{"compound": "rhombohedral Ag3VO4", "space_group": "R3m", "method": "r2SCAN meta-GGA", "unit cell volume (hexagonal axes) [Å³]": 355.9, "number of formula units Z": 3, "volume per atom [Å³]": 14.83}
{"compound": "rhombohedral Zr3InN", "space_group": "R-3c", "method": "r2SCAN meta-GGA", "volume of the conventional unit cell (hexagonal axes) [Å³]": 549.9, "number of formula units Z": 6}
{"compound": "tetragonal CaPd2As2", "space_group": "P4/mmm", "method": "DFT (PBEsol)", "cell volume [Å³]": 93.78, "number of atoms in the cell": 5}
{"compound": "tetragonal Li3GaB2O6", "space_group": "I-42d", "method": "r2SCAN meta-GGA", "unit cell volume (Z = 4) [Å³]": 400.3}
{"compound": "spinel MgGa2O4", "space_group": "Fd-3m", "method": "DFT-LDA", "cell volume [Å³]": 568.8, "number of formula units Z": 8}
{"compound": "LaTi2Zn", "space_group": "P4mm", "method": "DFT (PBEsol)", "unit cell volume (4 atoms) [Å³]": 79.49}
{"compound": "triclinic LuMoO4Br", "space_group": "P-1", "method": "PET-MAD-S 1.6 (machine-learned potential)", "volume of the unit cell (Z = 2) [Å³]": 240.2}
{"compound": "AgCu2Al6", "space_group": "P2/m", "method": "r2SCAN meta-GGA", "cell volume V (9 atoms) [Å³]": 153.8}